Computed values

- copper(I) tetrathiomolybdate (Cu2MoS4) in #111: HSE06+SOC Seebeck coefficient along a at zero doping and T = 900 K 325 uV/K, Sc (undoped, 900 K) -59 uV/K
- VCuO4 in #74: HSE06+SOC Seebeck coefficient along a at zero doping and T = 900 K 285 uV/K, undoped b-axis Seebeck coefficient at 900 K 212 uV/K, Sc (undoped, 900 K) 962 uV/K
- ZnSiSb2 in I-42d: HSE06+SOC undoped Seebeck coefficient at 600 K -66 uV/K, undoped Seebeck coefficient at 900 K -75 uV/K
- AgYSrSeS2 in #63: r²SCAN+SOC undoped Seebeck coefficient at 900 K -183 uV/K
- Sr3As4 in #43: r²SCAN+SOC (remark: The undoped crystal's own electrons and holes change the coefficient by 10 μV/K or more up to 10¹⁸ per cm³ at 600 K and up to 10¹⁹ at 900 K, and the second set's often at heavier doping and lower temperature too. Those values, of which some even have their sign reversed, hang on the gap, and on giving electrons and holes the same relaxation time. r2SCAN usually makes a gap too narrow. HSE06 gives these bands a gap of 1.12 eV) Seebeck coefficient along a at zero doping and T = 600 K -432 uV/K, Seebeck coefficient along a at zero doping and T = 900 K -297 uV/K, undoped b-axis Seebeck coefficient at 600 K -570 uV/K, undoped b-axis Seebeck coefficient at 900 K -449 uV/K, Sc (undoped, 600 K) -256 uV/K, Sc (undoped, 900 K) -218 uV/K
- Rb2SnAs2 in Ibam: r²SCAN+SOC (remark: The undoped crystal's own electrons and holes change the coefficient by 10 μV/K or more up to 10¹⁸ per cm³ at 900 K, and the second set's often at heavier doping and lower temperature too. Those values hang on the gap, and on giving electrons and holes the same relaxation time. r2SCAN usually makes a gap too narrow) undoped Seebeck coefficient at 600 K -393 uV/K, undoped Seebeck coefficient at 900 K -337 uV/K
- Sn2Bi2Se5 in #164: r²SCAN+SOC (remark: The undoped crystal's own electrons and holes change the coefficient by 10 μV/K or more up to 10¹⁹ per cm³ at 300 K, up to 10²⁰ at 600 K and up to 10²⁰ at 900 K, and the second set's often at heavier doping and lower temperature too. Those values hang on the gap, and on giving electrons and holes the same relaxation time. r2SCAN usually makes a gap too narrow. HSE06 gives these bands a gap of 0.14 eV) undoped Seebeck coefficient at 300 K 99 uV/K, undoped Seebeck coefficient at 600 K 118 uV/K, undoped Seebeck coefficient at 900 K 90 uV/K
- C14 HfAl2 in P63/mmc: r²SCAN+SOC (remark: The undoped crystal's own electrons and holes change the coefficient by 10 μV/K or more up to 10²¹ per cm³ at 300 K, up to 10²¹ at 600 K and up to 10²¹ at 900 K, and the second set's often at heavier doping and lower temperature too. Those values, of which some even have their sign reversed, hang on the overlap, and on giving electrons and holes the same relaxation time. HSE06 gives these bands no gap) Seebeck coefficient along a at zero doping and T = 300 K -10 uV/K, Seebeck coefficient along a at zero doping and T = 900 K -2 uV/K, Sc (undoped, 300 K) -13 uV/K, Sc (undoped, 600 K) -14 uV/K, Sc (undoped, 900 K) -18 uV/K
- ordered W0.25Mo0.75Te0.5S1.5 in #187: r²SCAN+SOC (remark: The undoped crystal's own electrons and holes change the coefficient by 10 μV/K or more up to 10²⁰ per cm³ at 300 K, up to 10²⁰ at 600 K and up to 10²¹ at 900 K, and the second set's often at heavier doping and lower temperature too. Those values, of which some even have their sign reversed, hang on the overlap, and on giving electrons and holes the same relaxation time. r2SCAN can close a real gap) undoped Seebeck coefficient at 300 K 20 uV/K, undoped Seebeck coefficient at 600 K 10 uV/K, undoped Seebeck coefficient at 900 K -1 uV/K
- GaAl3As4 in P-43m: r²SCAN+SOC undoped Seebeck coefficient at 900 K -333 uV/K
- Cu2BaP4 in #70: HSE06+SOC Seebeck coefficient along a at zero doping and T = 300 K 19 uV/K, Seebeck coefficient along a at zero doping and T = 600 K 23 uV/K, Seebeck coefficient along a at zero doping and T = 900 K 19 uV/K, undoped b-axis Seebeck coefficient at 300 K -22 uV/K, undoped b-axis Seebeck coefficient at 600 K -29 uV/K, undoped b-axis Seebeck coefficient at 900 K -20 uV/K
- ordered Hg0.5Cd0.5S in #33: r²SCAN+SOC (remark: The undoped crystal's own electrons and holes change the coefficient by 10 μV/K or more up to 10¹⁹ per cm³ at 900 K, and the second set's often at heavier doping and lower temperature too. Those values hang on the gap, and on giving electrons and holes the same relaxation time. r2SCAN usually makes a gap too narrow. HSE06 gives these bands a gap of 1.33 eV) Seebeck coefficient along a at zero doping and T = 600 K -476 uV/K, Seebeck coefficient along a at zero doping and T = 900 K -308 uV/K, undoped b-axis Seebeck coefficient at 900 K -312 uV/K, Sc (undoped, 600 K) -507 uV/K, Sc (undoped, 900 K) -325 uV/K
- Ga3AsTeSe2 in Cm: HSE06+SOC undoped Seebeck coefficient at 600 K -402 uV/K, undoped Seebeck coefficient at 900 K -294 uV/K
- Sc2Se2S in #12: HSE06+SOC undoped thermopower at 900 K with ∇T along the direction of best electrical conduction -183 uV/K, intrinsic thermopower along the second most conductive direction at 900 K -151 uV/K, undoped Seebeck coefficient along the third-best conducting direction at 900 K -41 uV/K
- potassium diuranate (K2U2O7) in #14: r²SCAN+SOC undoped Seebeck coefficient at 900 K -60 uV/K
- chalcopyrite zinc tin nitride: HSE06+SOC undoped Seebeck coefficient at 900 K -448 uV/K
- NbNiAs in Pnma: HSE06+SOC Seebeck coefficient along a at zero doping and T = 300 K 6 uV/K, Seebeck coefficient along a at zero doping and T = 600 K 3 uV/K, Seebeck coefficient along a at zero doping and T = 900 K -1 uV/K, undoped b-axis Seebeck coefficient at 300 K 2 uV/K, undoped b-axis Seebeck coefficient at 600 K -8 uV/K, undoped b-axis Seebeck coefficient at 900 K -16 uV/K
- Mg2SrAs2 in #164: r²SCAN+SOC Seebeck coefficient along a at zero doping and T = 900 K -508 uV/K, Sc (undoped, 900 K) 391 uV/K
- ScCuSrSe2S in #63: HSE06+SOC undoped Seebeck coefficient at 900 K -143 uV/K
- Nb3HfO6 in #148: r²SCAN+SOC (remark: The undoped crystal's own electrons and holes change the coefficient by 10 μV/K or more up to 10¹⁸ per cm³ at 900 K, and the second set's often at heavier doping and lower temperature too. Those values hang on the gap, and on giving electrons and holes the same relaxation time. r2SCAN usually makes a gap too narrow. HSE06 gives these bands a gap of 2.00 eV) Seebeck coefficient along a at zero doping and T = 900 K 367 uV/K, Sc (undoped, 900 K) -24 uV/K
- beta-iron tetraphosphide in #15: r²SCAN+SOC (remark: The undoped crystal's own electrons and holes change the coefficient by 10 μV/K or more up to 10¹⁸ per cm³ at 900 K, and the second set's often at heavier doping and lower temperature too. Those values hang on the gap, and on giving electrons and holes the same relaxation time. r2SCAN usually makes a gap too narrow) undoped Seebeck coefficient at 900 K -123 uV/K
- MgAg2SiTe4 in #121: HSE06+SOC undoped Seebeck coefficient at 600 K -474 uV/K, undoped Seebeck coefficient at 900 K -217 uV/K
- ordered Sn0.25Ge0.25Si0.5 in #122: r²SCAN+SOC (remark: The undoped crystal's own electrons and holes change the coefficient by 10 μV/K or more up to 10¹⁹ per cm³ at 900 K, and the second set's often at heavier doping and lower temperature too. Those values hang on the gap, and on giving electrons and holes the same relaxation time. r2SCAN usually makes a gap too narrow. HSE06 gives these bands a gap of 0.97 eV) undoped Seebeck coefficient at 600 K -56 uV/K, undoped Seebeck coefficient at 900 K -51 uV/K
- ZrTi2Ni4As4 in Pm: HSE06+SOC undoped Seebeck coefficient at 300 K 0 uV/K, undoped Seebeck coefficient at 600 K 1 uV/K, undoped Seebeck coefficient at 900 K 3 uV/K
- ScSiTe3 in #162: HSE06+SOC Seebeck coefficient along a at zero doping and T = 600 K 100 uV/K, Seebeck coefficient along a at zero doping and T = 900 K 33 uV/K, Sc (undoped, 600 K) 732 uV/K, Sc (undoped, 900 K) 656 uV/K
- silver indium selenide (AgInSe2) in #160: r²SCAN+SOC (remark: The undoped crystal's own electrons and holes change the coefficient by 10 μV/K or more up to 10²⁰ per cm³ at 300 K, up to 10²¹ at 600 K and up to 10²¹ at 900 K, and the second set's often at heavier doping and lower temperature too. Those values, of which some even have their sign reversed, hang on the overlap, and on giving electrons and holes the same relaxation time. r2SCAN can close a real gap. HSE06 gives these bands no gap) undoped Seebeck coefficient at 300 K -32 uV/K, undoped Seebeck coefficient at 600 K -25 uV/K, undoped Seebeck coefficient at 900 K -17 uV/K
- CrSr2O5 in #12: r²SCAN+SOC (remark: The undoped crystal's own electrons and holes change the coefficient by 10 μV/K or more up to 10¹⁹ per cm³ at 900 K, and the second set's often at heavier doping and lower temperature too. Those values hang on the gap, and on giving electrons and holes the same relaxation time. r2SCAN usually makes a gap too narrow. HSE06 gives these bands a gap of 2.13 eV) undoped Seebeck coefficient at 600 K 696 uV/K, undoped Seebeck coefficient at 900 K 515 uV/K
- Bi2MgBa2 in #36: r²SCAN+SOC (remark: The undoped crystal's own electrons and holes change the coefficient by 10 μV/K or more up to 10¹⁸ per cm³ at 600 K and up to 10¹⁹ at 900 K, and the second set's often at heavier doping and lower temperature too. Those values hang on the gap, and on giving electrons and holes the same relaxation time. r2SCAN usually makes a gap too narrow. HSE06 gives these bands a gap of 0.47 eV) Sc (undoped, 300 K) -498 uV/K, Sc (undoped, 600 K) -208 uV/K, Sc (undoped, 900 K) -120 uV/K
- In2GeS4 in #12: HSE06+SOC undoped Seebeck coefficient at 600 K -147 uV/K, undoped Seebeck coefficient at 900 K -92 uV/K
- PrAgSn in P63mc: r²SCAN+SOC (remark: The undoped crystal's own electrons and holes change the coefficient by 10 μV/K or more up to 10²⁰ per cm³ at 300 K, up to 10²⁰ at 600 K and up to 10²⁰ at 900 K, and the second set's often at heavier doping and lower temperature too. Those values, of which some even have their sign reversed, hang on the overlap, and on giving electrons and holes the same relaxation time. r2SCAN can close a real gap. In the DFT code and without spin-orbit coupling, HSE06 gives these bands no gap) Seebeck coefficient along a at zero doping and T = 300 K -17 uV/K, Seebeck coefficient along a at zero doping and T = 600 K -24 uV/K, Seebeck coefficient along a at zero doping and T = 900 K -25 uV/K, Sc (undoped, 300 K) -40 uV/K, Sc (undoped, 600 K) -62 uV/K, Sc (undoped, 900 K) -62 uV/K
- BiMgO3 in Pnma: HSE06+SOC Seebeck coefficient along a at zero doping and T = 300 K 8 uV/K, Seebeck coefficient along a at zero doping and T = 600 K 11 uV/K, Seebeck coefficient along a at zero doping and T = 900 K 15 uV/K, undoped b-axis Seebeck coefficient at 300 K -1 uV/K, undoped b-axis Seebeck coefficient at 600 K 6 uV/K, undoped b-axis Seebeck coefficient at 900 K 10 uV/K
- SnCa3Te4 in #123: r²SCAN+SOC (remark: The undoped crystal's own electrons and holes change the coefficient by 10 μV/K or more up to 10¹⁸ per cm³ at 900 K, and the second set's often at heavier doping and lower temperature too. Those values hang on the gap, and on giving electrons and holes the same relaxation time. r2SCAN usually makes a gap too narrow. HSE06 gives these bands a gap of 0.86 eV) undoped Seebeck coefficient at 600 K 91 uV/K, undoped Seebeck coefficient at 900 K 37 uV/K